Computed values

Task: estimate the SevenNet-l3i5 (machine-learned potential) result for Co3Ge2NbSiTa2 [Amm2].
Answer: unit cell volume 252.2 Å³, number of atoms in the cell 18 and volume per atom 14.01 Å³

Task: estimate the DFT (PBEsol) result for C2GeSi [Cm].
Answer: unit cell volume 354.8 Å³ and number of formula units Z 8

Q: What does GFN1-xTB (tight binding) give for HgPb8Se8Te2Zn [Amm2]?
A: The unit cell volume is 1055 Å³ and the number of formula units Z is 2.

Task: estimate the PET-OMAD-S (machine-learned potential) result for Li [Fm-3m].
Answer: unit cell volume (4 atoms) 80.89 Å³